Computed values

When CuSn4AuBi4 [C2, No. 5] is calculated with SevenNet-0 (machine-learned potential), the volume of the unit cell is 559.4 Å³, the number of formula units Z is 2 and the volume per atom is 27.97 Å³.
We ran DFT-PBEsol on Pr8YGa [P4/mmm, No. 123] and found that its unit cell volume (Z = 1) is 319.8 Å³ and its volume per atom is 31.98 Å³.
When WC-type niobium nitride is calculated with DFT-PBEsol, the unit cell volume is 21.38 Å³ and the number of atoms in the cell is 2.
When beryllium hydride [P3121, No. 152] is calculated with DFT-PBEsol, the volume of the conventional unit cell is 65.23 Å³, the number of atoms in the cell is 9 and the volume per atom is 7.247 Å³.
We ran DFT-PBEsol on MgZnO2 [C2/m, No. 12] and found that its volume of the unit cell is 229.2 Å³ and its number of formula units Z is 6.
We ran DFT (r2SCAN) on A-type scandium oxide and found that its cell volume (5 atoms) is 54.95 Å³.
We ran DFT-PBEsol on NiCu5Al2 [R-3m, No. 166] and found that its conventional cell volume (hexagonal axes, Z = 3) is 285.6 Å³.
When CuZn2GaS4 [I-4, No. 82] is calculated with HISS, the unit cell volume is 305.9 Å³ and the number of atoms in the cell is 16.
When ScLaZnIn [F-43m, No. 216] is calculated with hybrid DFT (HSE06), the unit cell volume is 400.5 Å³, the number of atoms in the cell is 16 and the volume per atom is 25.03 Å³.
We ran rigid-ion Morse (force field) on nickel titanate [Pnma, No. 62] and found that its volume of the unit cell (Z = 4) is 199.2 Å³.
We ran hybrid DFT (HSE06) on Si4Ge3Sn [Cm, No. 8] and found that its unit-cell volume is 375.9 Å³ and its number of atoms in the cell is 16.
We ran DFT (r2SCAN) on SrNiYTaO6 [F-43m, No. 216] and found that its unit-cell volume is 487.1 Å³ and its number of atoms in the cell is 40.
When Cd4OS3 [Pmn21, No. 31] is calculated with DFT-PBEsol, the volume of the conventional unit cell (16 atoms) is 357.9 Å³.
When WNbC2 [P31m, No. 157] is calculated with DFT-PBEsol, the cell volume (Z = 3) is 137.1 Å³.
We ran PBE+D2 on antifluorite Li2S [Fm-3m] and found that its volume of the unit cell is 185.4 Å³ and its number of atoms in the cell is 12.
We ran r²SCAN+D3(BJ) on Cd3Zn3Se2Te4 [Cm, No. 8] and found that its unit cell volume (24 atoms) is 700.1 Å³.
When AlTiTaN4 [C2/m, No. 12] is calculated with DFT (r2SCAN), the unit cell volume (Z = 4) is 269.4 Å³ and the volume per atom is 9.620 Å³.
When Sc4InGaC2 [R-3m, No. 166] is calculated with DFT (r2SCAN), the volume of the conventional unit cell (hexagonal axes) is 427.9 Å³ and the number of atoms in the cell is 24.
When Nb3Ru [C2/m] is calculated with DFT (LDA), the volume of the unit cell (8 atoms) is 128.1 Å³.
We ran DFT (r2SCAN) on thortveitite-type yttrium disilicate and found that its unit cell volume is 287.0 Å³ and its number of atoms in the cell is 22.
We ran hybrid DFT (HSE06) on MnNiSe2O8 [P-3m1, No. 164] (remark: not the ground state) and found that its unit cell volume is 154.6 Å³ and its number of formula units Z is 1.
When MgZnGa2 [Pnma] is calculated with DFT (r2SCAN), the unit cell volume is 276.2 Å³ and the number of formula units Z is 4.
When ScNb2MoC3H [R3m, No. 160] is calculated with DFT (r2SCAN), the unit-cell volume (hexagonal axes, 24 atoms) is 265.0 Å³.
When magnesium orthosilicate [I4/mmm, No. 139] is calculated with rigid-ion Morse (force field), the unit cell volume (Z = 2) is 133.8 Å³.